DFT results

Q: What does PBEsol give for monoclinic NiWSe4 (space group P2/c)?
A: The unit cell volume (Z = 2) is 221.5 Å³ and the volume per atom is 18.46 Å³.

Task: estimate the OFR2 result for tetragonal TaMo4 (space group I4/m).
Answer: unit cell volume (Z = 2) 158.5 Å³ and volume per atom 15.85 Å³

Q: What does PBEsol give for rhombohedral Ag2CaSrCl6 (space group R3)?
A: The unit cell volume (hexagonal axes) is 773.2 Å³ and the number of formula units Z is 3.

Task: estimate the MACE-MPA-0 (machine-learned potential) result for Sr4SnGeO8 (space group Cmmm).
Answer: cell volume 400.4 Å³ and number of formula units Z 2

Q: What does PBEsol give for cubic Ca3In (space group Pm-3m)?
A: The unit-cell volume (Z = 1) is 127.1 Å³.

Task: estimate the HSE06 result for RbMoF6 (space group R-3).
Answer: unit cell volume (hexagonal axes) 425.2 Å³ and number of formula units Z 3

Q: What does OFR2 give for antiperovskite Ca3SnO (space group Pm-3m)?
A: The unit cell volume is 109.4 Å³ and the number of formula units Z is 1.

Task: estimate the r2SCAN+rVV10 result for monoclinic TiPtS4 (space group C2/m).
Answer: unit cell volume 233.3 Å³ and number of formula units Z 2

Q: What does r²SCAN give for monoclinic silver(I) selenide (space group C2/c)?
A: The volume of the unit cell is 491.5 Å³ and the number of formula units Z is 8.

Q: What does LDA give for MgAuSb (space group F-43m)?
A: The unit cell volume is 260.9 Å³, the number of formula units Z is 4 and the volume per atom is 21.74 Å³.

Task: estimate the r2SCAN+D3(BJ) result for Pt2Se3S (space group C2/m).
Answer: unit cell volume (24 atoms) 492.0 Å³

Task: estimate the r2SCAN+U result for tetragonal SrLaFeO4 (space group I4mm).
Answer: unit-cell volume (14 atoms) 190.4 Å³

Q: What does r²SCAN give for SrRu2O6 (space group P-31m)?
A: The cell volume (Z = 1) is 123.8 Å³ and the volume per atom is 13.75 Å³.

Q: What does PET-MAD-S 1.6 (machine-learned potential) give for tetragonal Al4BP5 (space group I-4m2)?
A: The unit cell volume (20 atoms) is 373.5 Å³ and the volume per atom is 18.67 Å³.

Q: What does r2SCAN+rVV10 give for BaBi2O4 (space group I4/mmm)?
A: The conventional cell volume (14 atoms) is 257.2 Å³ and the volume per atom is 18.37 Å³.

Q: What does r²SCAN give for rhombohedral Ca2SSe (space group R-3m)?
A: The cell volume (hexagonal axes) is 296.3 Å³, the number of formula units Z is 3 and the volume per atom is 24.69 Å³.

Q: What does PET-OMat-S (machine-learned potential) give for cubic MnRhPtSn (space group F-43m)?
A: The volume of the conventional unit cell (Z = 4) is 258.3 Å³ and the volume per atom is 16.14 Å³.

Q: What does SG4 give for orthorhombic CaCu2O3 (space group Pmmn)?
A: The cell volume V is 145.9 Å³, the number of formula units Z is 2 and the volume per atom is 12.15 Å³.

Q: What does r²SCAN give for monoclinic ordered TiSi0.5Ge0.5 (space group C2/m)?
A: The volume of the conventional unit cell is 121.7 Å³, the number of atoms in the cell is 8 and the volume per atom is 15.22 Å³.

Q: What does PBEsol give for thortveitite (scandium pyrosilicate)?
A: The unit cell volume is 253.0 Å³ and the number of atoms in the cell is 22.

Q: What does PET-OMat-S (machine-learned potential) give for β-LiAl (space group Fd-3m)?
A: The unit-cell volume is 254.7 Å³ and the number of formula units Z is 8.

Q: What does PBEsol give for SnPb3Se2S2 (space group Pmm2)?
A: The unit cell volume (Z = 1) is 213.8 Å³.

Task: estimate the PBE result for KBiS2 (space group Fd-3m).
Answer: unit cell volume 1766 Å³, number of atoms in the cell 64 and volume per atom 27.59 Å³

Task: estimate the r2SCAN+SOC result for tetragonal YRh4P3 (space group P4/mmm).
Answer: conventional cell volume 119.0 Å³, number of atoms in the cell 8 and volume per atom 14.88 Å³